{"formula": "Zr4MoPd3", "sg": "P4/mmm", "xc": "r2SCAN", "energy width ΔE of the hyperbolic window [eV]": 0.00, "mean imaginary part of the interband dielectric function from 800 to 2500 nm": 42}
{"formula": "tetragonal SrCu2Al2", "sg": "I4/mmm", "xc": "r2SCAN", "energy width ΔE of the hyperbolic window [eV]": 0.00, "mean imaginary part of the interband dielectric function from 800 to 2500 nm": 25}
{"formula": "tetragonal Hf2ZrPt2", "sg": "P4/mbm", "xc": "r2SCAN", "energy width ΔE of the hyperbolic window [eV]": 0.00, "mean imaginary part of the interband dielectric function from 800 to 2500 nm": 50}
{"formula": "trigonal Zr2NiZn6", "sg": "P-3m1", "xc": "r2SCAN", "energy width ΔE of the hyperbolic window [eV]": 0.00, "mean imaginary part of the interband dielectric function from 800 to 2500 nm": 50}
{"formula": "tetragonal Er5Au2Sb", "sg": "I4/mcm", "xc": "r2SCAN", "energy width ΔE of the hyperbolic window [eV]": 0.00, "mean imaginary part of the interband dielectric function from 800 to 2500 nm": 35}
{"formula": "tetragonal La3HfPd12", "sg": "P4/mmm", "xc": "r2SCAN", "energy width ΔE of the hyperbolic window [eV]": 0.00, "mean imaginary part of the interband dielectric function from 800 to 2500 nm": 6.2}
{"formula": "tetragonal Ba2Au3GaSn4", "sg": "P-4m2", "xc": "r2SCAN", "energy width ΔE of the hyperbolic window [eV]": 0.00, "mean imaginary part of the interband dielectric function from 800 to 2500 nm": 30}
{"formula": "orthorhombic ScHfPt2", "sg": "Cmcm", "xc": "r2SCAN", "energy width ΔE of the hyperbolic window [eV]": 0.00, "mean imaginary part of the interband dielectric function from 800 to 2500 nm": 38}